{"formula": "rhombohedral MgCrF6", "sg": "R-3", "xc": "HSE", "theoretical band gap [eV]": 3.1}
{"formula": "TiFe2Si3", "sg": "Cmmm", "xc": "HSE12s", "average DOS within approximately ±0.2 eV of the Fermi level [states/eV per atom]": 0.375}
{"formula": "orthorhombic Nb10Sn3Ge3", "sg": "Fmm2", "xc": "r²SCAN", "ΔEf [eV per atom]": -0.4}
{"formula": "cubic MgVRhIr", "sg": "F-43m", "xc": "r²SCAN", "Js [T]": 0.21, "spin polarization ratio at the Fermi level [%]": 98}
{"formula": "tetragonal Bi2Cu2O2TeSe", "sg": "P4mm", "xc": "r2SCAN shifted to the HSE06 gap", "RI (long-wavelength limit)": 3.59, "high-frequency dielectric constant ε∞": 12.9, "refractive index at 589 nm": 4.54, "birefringence Δn at long wavelengths": 0.163, "birefringence Δn at 589 nm": 0.015, "E_onset (direct absorption, α = 1/μm) [eV]": 0.93}
{"formula": "TlSnVF6", "sg": "P1", "xc": "r2SCAN+U", "energy above hull (E_hull) [meV atom⁻¹]": 42, "D_calc [g/cm3]": 5.47, "SOC-corrected formation energy [eV per atom]": -2.624}
{"formula": "monoclinic Ga2Se2S", "sg": "Cc", "xc": "r2SCAN with spin–orbit coupling", "intrinsic electron or hole concentration at 900 K [cm⁻³]": 2.9e+15}
{"formula": "TiAl3(101)/NbO2(101) interface", "xc": "r2SCAN+rVV10 with HSE06 band edges", "remark": "this method failed a lab check: a barrier's change between two metals on one substrate", "n-type Schottky barrier [eV]": 0.43, "p-type Schottky barrier [eV]": 1.09}